{"formula": "ZnTiN2", "sg": "I-42d", "xc": "DFT (PBEsol)", "electron effective mass [m0]": 0.70}
{"formula": "type-I clathrate Si", "case": "(100)-oriented surface, a half layer of Si termination above 2 Si, from the bulk band edges", "measured": "Si (Fd-3m): surface ionisation energy 5.11 eV (single crystal, (100) face, photoelectric yield threshold)", "xc": "hybrid DFT (HSE06)", "surface ionisation energy [eV]": 5.82}
{"formula": "C6H4CuN2O10", "sg": "C2/c", "xc": "r2SCAN+U+rVV10", "energy above the hull (EAH) [meV atom⁻¹]": 459, "theoretical density [g/cm³]": 2.47}
{"formula": "V-Mn-Fe compound V3Mn2Fe", "sg": "P-3m1, No. 164", "xc": "DFT (r2SCAN)", "magnetic moment per atom [μ_B/atom]": 0.20}
{"formula": "In2Ga2P3Sb", "sg": "Cmm2, No. 35", "xc": "DFT (PBEsol)", "lowest zone-center optical phonon frequency (negative if imaginary) [cm⁻¹]": 55.32, "Tr(κ_L)/3 at 300 K [W/(m·K)]": 18.11, "isotopically pure lattice thermal conductivity κ_pure at 300 K, averaged over x, y and z [W/(m·K)]": 18.37}
{"formula": "SrCoO3", "sg": "R-3m", "xc": "r2SCAN+U", "reflectance (λ = 450 nm) [%]": 42, "reflectance (λ = 550 nm) [%]": 52, "reflectance (λ = 633 nm) [%]": 51, "reflectance (λ = 650 nm) [%]": 51}
{"formula": "Zr3NbPd2", "sg": "P4/mmm", "xc": "hybrid DFT (HSE06)", "remark": "without LO-TO splitting", "highest Γ-point phonon frequency [cm⁻¹]": 228}
{"formula": "FeNi2InN (iron nickel indium nitride)", "sg": "P4/mmm, No. 123", "xc": "DFT (r2SCAN)", "ε_1 at 633 nm": 5.7, "imaginary dielectric function ε_2(633 nm)": 14}
{"formula": "monoclinic SrBiO3", "xc": "DFT (r2SCAN)", "ΔE_f [eV per atom]": -2.00}
{"formula": "rutile SnO2", "case": "Sn_i center, at the allowed chemical potentials that minimize its formation energy", "xc": "r2SCAN with HSE06 band edges", "remark": "further charges may be stable", "formation energy in the +4 charge state with the Fermi level at the valence band maximum [eV]": -4.84, "formation energy in the +3 charge state with the Fermi level at the valence band maximum [eV]": -2.36, "formation energy in the +1 charge state with the Fermi level at the valence band maximum [eV]": 3.12, "formation energy in the 0 charge state with the Fermi level at the valence band maximum [eV]": 5.94}
{"formula": "Ca-Cu-Al compound CaCu2Al", "sg": "R-3m, No. 166", "xc": "DFT (r2SCAN)", "electrical resistivity due to phonon scattering at 300 K in the direction of highest conductivity (r²SCAN plus any spin-orbit coupling correction) [μΩ-cm]": 4.86}
{"formula": "Ta-Cr-Ru compound Ta2CrRu", "sg": "P4/mmm, No. 123", "xc": "DFT (r2SCAN)", "bulk modulus [GPa]": 257}
{"formula": "Sc-Pt-Al compound Sc2Pt4Al3", "sg": "Cmce, No. 64", "case": "(041)-oriented surface", "xc": "DFT (r2SCAN)", "surface energy γ [J/m²]": 1.59}
{"formula": "MgZn2O3", "sg": "Cc", "xc": "DFT (r2SCAN)", "largest linear electro-optic coefficient [pm/V]": 2.47, "(n³r)_max [pm/V]": 17.5, "largest n³r divided by the dielectric constant along the field [pm/V]": 2.32}
{"formula": "C22H24N6O12Zn2", "sg": "P-1", "xc": "r2SCAN+rVV10", "ΔE_f [eV per atom]": -0.47}
{"formula": "C10H6Cu2N4", "sg": "C2/c", "xc": "hybrid DFT (HSE06)", "theoretical direct band gap [eV]": 2.85, "theoretical band gap with SOC [eV]": 2.74}
{"formula": "Sc-Ag-Zn compound ScAg3Zn8", "sg": "P3m1, No. 156", "xc": "DFT (r2SCAN)", "ε_1 at 633 nm": -9.6, "imaginary dielectric function ε_2(633 nm)": 24}
{"formula": "AgAuF4 (silver gold fluoride)", "sg": "Immm, No. 71", "xc": "hybrid DFT (HSE06)", "theoretical band gap [eV]": 3.39}
{"formula": "Nb3SBr7", "sg": "P3m1, No. 156", "case": "free-standing 2D crystal, number of layers: 3", "xc": "DFT (LDA)", "remark": "doubtful: the gap is so narrow that the bands may be crossed or inverted", "theoretical smallest direct gap [eV]": 0.027}
{"formula": "Mg-Zn-Al compound Mg2ZnAl", "sg": "Cm, No. 8", "xc": "DFT (r2SCAN)", "plasma frequency ω_p [eV]": 8.25, "Fermi-surface rms average of v_F [×10⁵ m/s]": 11.6, "bulk resistivity × electron mean free path [×10⁻¹⁶ Ω m²]": 8.83, "minimum unscreened plasma frequency [eV]": 7.51, "ħω_p (max) [eV]": 9.01, "ρ × λ (best axis) [×10⁻¹⁶ Ω m²]": 7.65}
{"formula": "Mg4ZnSe5 (magnesium zinc selenide)", "sg": "R3m, No. 160", "case": "Li_Mg center, Wyckoff position 3a at (0, 0, 0.2), chemical potentials most favourable to the defect", "xc": "r2SCAN+rVV10 with HSE06 band edges", "remark": "further charges may be stable", "formation energy for E_F in the middle of the band gap [eV]": 0.26}
{"formula": "SrY2Se4 (strontium yttrium selenide)", "sg": "Cmcm, No. 63", "xc": "r2SCAN+rVV10", "principal component of the electric field gradient at the strontium site [×10²¹ V/m²]": 5.31, "(V_xx − V_yy)/V_zz at the Sr site": 0.31, "magnitude of C_Q(Sr) [MHz]": 39.2, "highest nuclear quadrupole resonance frequency of strontium [MHz]": 6.47, "principal component of the electric field gradient at the yttrium site [×10²¹ V/m²]": -4.06, "(V_xx − V_yy)/V_zz at the Y site": 0.29}
{"formula": "β-BaV2(P2O7)2", "xc": "r2SCAN+U", "elastic modulus c24 [GPa]": 6.4, "elastic modulus c25 [GPa]": 2.6, "elastic modulus c26 [GPa]": -11.2, "elastic modulus c34 [GPa]": -1.8, "elastic modulus c35 [GPa]": 1.9, "elastic modulus c36 [GPa]": -8.3}
{"formula": "MgAl2Se4 (magnesium aluminum selenide)", "sg": "R-3m, No. 166", "case": "Al_i center, at the allowed chemical potentials that minimize its formation energy", "xc": "r2SCAN+rVV10 with HSE06 band edges", "remark": "further charges may be stable", "formation energy in the +3 charge state with the Fermi level at the valence band maximum [eV]": -1.13, "formation energy in the +2 charge state with the Fermi level at the valence band maximum [eV]": -0.59, "formation energy in the +1 charge state with the Fermi level at the valence band maximum [eV]": 0.08, "formation energy in the 0 charge state with the Fermi level at the valence band maximum [eV]": 2.12}